{"formula": "SiGe9", "sg": "Imm2", "xc": "Tersoff (force field)", "conventional cell volume [Å³]": 446.9, "number of atoms in the cell": 20}
{"formula": "ZrW2TiSi4", "sg": "Pm", "xc": "MACE-MPA-0 (machine-learned potential)", "remark": "doubtful: it relaxed to a cell whose proportions differ from the given one's by over 8%", "cell volume V (8 atoms) [Å³]": 119.7}
{"formula": "IrSi", "sg": "P213", "xc": "PBE", "unit-cell volume (8 atoms) [Å³]": 108.5, "volume per atom [Å³]": 13.56}
{"formula": "tetragonal Y3AgO", "sg": "P4/mbm", "xc": "PET-OMat-S (machine-learned potential)", "cell volume (Z = 2) [Å³]": 215.5, "volume per atom [Å³]": 21.55}
{"formula": "tetragonal CaPb3Cl4F4", "sg": "P4mm", "xc": "r2SCAN", "unit cell volume (12 atoms) [Å³]": 235.6}
{"formula": "tetragonal HgZnCl4", "sg": "P-42c", "xc": "HSE06+D3", "conventional cell volume [Å³]": 319.8, "number of formula units Z": 2, "volume per atom [Å³]": 26.65}
{"formula": "rhombohedral ordered AlSb0.5As0.5", "sg": "R3m", "xc": "PBE", "cell volume V (hexagonal axes) [Å³]": 321.0, "number of atoms in the cell": 12}
{"formula": "monoclinic ordered In0.5Ga1.5NSb", "sg": "Cm", "xc": "PBEsol", "unit cell volume (16 atoms) [Å³]": 312.6, "volume per atom [Å³]": 19.54}
{"formula": "Ta2Mo16H3Te24", "sg": "P-1", "xc": "r2SCAN", "cell volume [Å³]": 1116, "number of atoms in the cell": 45}
{"formula": "Cd2Ga2O5", "sg": "R3m", "xc": "r2SCAN+D3(BJ)", "unit-cell volume (hexagonal axes) [Å³]": 334.9, "number of formula units Z": 3, "volume per atom [Å³]": 12.40}
{"formula": "orthorhombic Y3Sc3FeSb2", "sg": "Amm2", "xc": "PET-OMat-S (machine-learned potential)", "cell volume V [Å³]": 441.7, "number of formula units Z": 2}
{"formula": "GeNb3Te6", "sg": "Pnma", "xc": "r2SCAN+rVV10", "conventional cell volume [Å³]": 1066, "number of formula units Z": 4, "volume per atom [Å³]": 26.64}
{"formula": "rhombohedral Lu2Sc3Cu5Ge5", "sg": "R3m", "xc": "r2SCAN", "cell volume V (hexagonal axes) [Å³]": 767.2, "number of atoms in the cell": 45}
{"formula": "monoclinic In5GaAs6", "sg": "Pm", "xc": "PBE", "volume of the unit cell (Z = 1) [Å³]": 343.4, "volume per atom [Å³]": 28.62}
{"formula": "monoclinic K2Co3(P2O7)2·2H2O", "sg": "P21/c", "xc": "r2SCAN+U", "volume of the unit cell [Å³]": 673.4, "number of atoms in the cell": 58}
{"formula": "rhombohedral SrNiO3", "sg": "R-3m", "xc": "r2SCAN", "conventional cell volume (hexagonal axes) [Å³]": 681.0, "number of atoms in the cell": 60}